{"formula": "SrCd₂Hg₆", "sg": "Immm", "xc": "GGA-PBEsol", "unit cell volume (18 atoms) [Å³]": 444.1}
{"formula": "CsBCl₄", "sg": "P4₂/nmc", "xc": "r2SCAN+rVV10", "unit cell volume [Å³]": 351.7, "number of formula units Z": 2}